PET-OMat, by thermodynamic integration run on scandium nickel silicide ScNiSi (space group Pnma) finished: melting temperature from a universal interatomic potential = 1867 K, latent heat of fusion (universal MLIP) = 102.3 kJ/mol, solid-to-liquid volume change predicted by a foundation-model potential = 8.3 %
PET-MAD, by thermodynamic integration run on lanthanum rhodium germanide LaRhGe₃ (space group I4mm) finished: melting temperature from a universal interatomic potential = 1423 K, latent heat of fusion (universal MLIP) = 131.0 kJ/mol, solid-to-liquid volume change predicted by a foundation-model potential = 8.0 %
PET-MAD, by thermodynamic integration run on calcium copper phosphide Ca₄Cu₇P₅ (space group R3m) finished: melting temperature from a universal interatomic potential = 1520 K, latent heat of fusion (universal MLIP) = 342 kJ/mol, solid-to-liquid volume change predicted by a foundation-model potential = 10.1 %
PET-MAD, by thermodynamic integration run on strontium zirconium oxide Sr₃Zr₂O₇ (space group I4/mmm) finished: melting temperature from a universal interatomic potential = 2508 K, latent heat of fusion (universal MLIP) = 313 kJ/mol, solid-to-liquid volume change predicted by a foundation-model potential = 16.5 %
PET-MAD, by thermodynamic integration run on thorium ruthenium silicide ThRu₂Si₂ (space group I4/mmm) finished: melting temperature from a universal interatomic potential = 2249 K, latent heat of fusion (universal MLIP) = 244.5 kJ/mol, solid-to-liquid volume change predicted by a foundation-model potential = 7.6 %
PET-MAD, by thermodynamic integration run on Y₄PtGa₁₂ intermetallic (space group Im-3m) finished: melting temperature from a universal interatomic potential = 1136 K, latent heat of fusion (universal MLIP) = 301 kJ/mol, solid-to-liquid volume change predicted by a foundation-model potential = 8.5 %